Simulation summary

Task: estimate the PBEsol result for YPt3P [P4mm, No. 99] (under biaxial strain of -1% in the (001) plane).
Answer: lowest zone-center optical phonon frequency (negative if imaginary) 80.54 1/cm

Task: estimate the r2SCAN result for Ca3CePu2N6 [C2/m].
Answer: per-atom electron population of the occupied Pu(5f) states 4.9, DOS-weighted average of E − E_VBM over occupied Pu 5f states -1.41 eV, per-atom electron population of the occupied N(2p) states 4.1 and DOS-weighted average of E − E_VBM over occupied N 2p states -2.42 eV

Q: What does LDA give for the Ag4CuIn3 (11-20) surface [P3m1, No. 156] (thickness t = 4.6 Å) (remark: doubtful)?
A: The electronic DOS in a window of about ±0.2 eV centered on the Fermi energy is 0.401 states/eV per atom.

Q: What does r2SCAN give for hcp Ru [P63/mmc] (at 600 K)?
A: The cubic-to-harmonic force ratio in percent at classical thermal displacements is 17, the percent of heat-carrying phonon scattering due to four-phonon processes is 27 and the percentage contribution of tunneling to thermal conductivity is 0.00.

Q: What does r2SCAN+U give for Mg2Ta2VO8 [C2/c, No. 15]?
A: The G is 69.9 GPa, the Young's modulus E is 182 GPa, the Poisson coefficient is 0.30, the density ρ is 6.70 g/cm³, the bulk modulus is 152 GPa and the universal anisotropy index A^U is 0.26.

Task: estimate the LDA result for AuSb [Pnma, No. 62].
Answer: electronic DOS in a window of about ±0.4 eV centered on the Fermi energy 0.366 states/eV per atom

Q: What does r2SCAN give for BaMnCuAsTe [P4/nmm, No. 129]?
A: The maximum on-site magnetic moment is 3.98 μ_B, the μ_0M_s is 0.00 T and the energy of the lowest non-ferromagnetic order relative to the ferromagnetic state is -420 meV per magnetic atom.

Q: What does HSE06 give for Rb4Ge3B6O17 [Cc, No. 9]?
A: The calculated VBM–CBM gap is 5.9 eV.